Q: What does r2SCAN+U give for Ta2TiO6 [P42/mnm]?
A: The volume of the unit cell (18 atoms) is 211.9 Å³ and the volume per atom is 11.77 Å³.

Q: What does SevenNet-0 (machine-learned potential) give for NbTiSi3C5 [P3m1]?
A: The volume of the unit cell is 116.7 Å³, the number of formula units Z is 1 and the volume per atom is 11.67 Å³.

Q: What does PET-MAD-S 1.6 (machine-learned potential) give for Al2RhIr3W2 [I4mm]?
A: The volume of the unit cell (Z = 2) is 227.0 Å³.

Task: estimate the mBEEF result for ordered PdIn0.5Al0.5 [P63/mmc].
Answer: volume of the unit cell (8 atoms) 132.7 Å³

Task: estimate the MS1 result for RbC [Immm].
Answer: volume of the unit cell (Z = 4) 249.5 Å³

Task: estimate the r2SCAN+rVV10 result for ZrSe2 [Fd-3m].
Answer: volume of the unit cell 1251 Å³, number of formula units Z 16 and volume per atom 26.06 Å³

Task: estimate the DFT-LDA result for RhAl2Cu2 [P4/m].
Answer: volume of the unit cell (10 atoms) 125.2 Å³

Task: estimate the rVV10 result for Hf2SSe3 [P-3m1].
Answer: volume of the unit cell (12 atoms) 300.9 Å³ and volume per atom 25.08 Å³

Q: What does HSE06 hybrid DFT give for SnBe2GeP4 [I-4]?
A: The volume of the unit cell is 296.6 Å³ and the number of formula units Z is 2.

Q: What does r2SCAN meta-GGA give for Al5IrTi2 [C222]?
A: The volume of the unit cell (Z = 2) is 242.7 Å³ and the volume per atom is 15.17 Å³.

Q: What does r2SCAN+U give for Np2RbBr11 [Ibam]?
A: The volume of the unit cell is 2457 Å³, the number of formula units Z is 4 and the volume per atom is 43.87 Å³.

Q: What does r2SCAN meta-GGA give for Al2Cu4Ca3 [C2/m]?
A: The volume of the unit cell is 364.1 Å³ and the number of formula units Z is 2.